Simulation summary

trirutile magnesium antimonate by r²SCAN -> crystal density 5.99 g/cm3, formation energy ΔE_cp relative to the most competing phases -139 meV per atom, atomization energy per atom 4.60 eV/atom; vs observed: density 5.7 g/cm³ (bystromite)
Ca2Si3O8 (space group C2/m, #12) by r²SCAN -> crystal density 3.60 g/cm3, formation energy ΔE_cp relative to the most competing phases 159 meV per atom, atomization energy per atom 6.20 eV/atom
BaSnGe3O9 (space group P-6c2, #188) by r²SCAN -> crystal density 4.78 g/cm3, formation energy ΔE_cp relative to the most competing phases 10 meV per atom, atomization energy per atom 5.08 eV/atom
FeMoB amorphous alloy (atomic ratio Fe:Mo:B = 59:13:28) by r²SCAN (remark: a learned potential made the glass) -> mass per unit volume 7.623 g/cm3, mean coordination number 11.8, avg. bond length 2.462 Å, formation energy per atom 0.034 eV/atom
Ba6ScTaTc4O18 (space group P6_3mc, #186) by r²SCAN -> crystal density 7.02 g/cm3, atomization energy per atom 6.12 eV/atom
Tl4Ni3PdO14 (space group R-3m) by r2SCAN+U -> crystal density 9.13 g/cm3, formation energy ΔE_cp relative to the most competing phases 51 meV per atom
Ag3PtSbTe4 (space group Pbca, #61) by r2SCAN+rVV10 -> crystal density 8.58 g/cm3, formation energy ΔE_cp relative to the most competing phases 37 meV per atom, atomization energy per atom 3.33 eV/atom, electronic density of states at the Fermi level N(E_F) 0.26 per eV per atom
BaLaAgTeS2 (space group Cmcm, #63) by r2SCAN+rVV10 (remark: elastically unstable) -> crystal density 5.27 g/cm3
DyAgTe2 (space group P-42_1m, #113) by HSEsol -> crystal density 7.66 g/cm3, formation energy ΔE_cp relative to the most competing phases -9 meV per atom; vs observed: density 7.5 g/cm³ (tetragonal, AgGdTe2 type, X-ray)
a-InGeTe (atomic ratio In:Ge:Te = 17:22:61) by r2SCAN+rVV10 (remark: a learned potential made the glass) -> volumetric mass density 5.61 g/cm3
SiPN3 (space group P2_1, #4) by r²SCAN -> crystal density 3.00 g/cm3, atomization energy per atom 5.30 eV/atom
lead zinc niobate (space group Cm, #8) by r²SCAN -> crystal density 8.25 g/cm3, formation energy ΔE_cp relative to the most competing phases 32 meV per atom, atomization energy per atom 5.31 eV/atom
a-AsSbTeSe (atomic ratio As:Sb:Te:Se = 21:29:18:32) by r2SCAN+rVV10 (remark: a learned potential made the glass) -> mass per unit volume 5.341 g/cm3, Young's modulus 20.295 GPa, mean coordination number 2.627, avg. bond length 2.669 Å, formation energy per atom -0.047 eV/atom
amorphous Ti57Zr33Si10 by r²SCAN (remark: a learned potential made the glass) -> mass per unit volume 5.305 g/cm3, mean coordination number 12.093, avg. bond length 2.980 Å, formation energy per atom -0.073 eV/atom
a-GeTeSe (atomic ratio Ge:Te:Se = 25:37:38) by r2SCAN+rVV10 (remark: a learned potential made the glass) -> volumetric mass density 4.79 g/cm3
YMg3Zr4 (space group P4mm, #99) by r²SCAN -> crystal density 4.53 g/cm3, atomization energy per atom 3.98 eV/atom, electronic density of states at the Fermi level N(E_F) 0.738 per eV per atom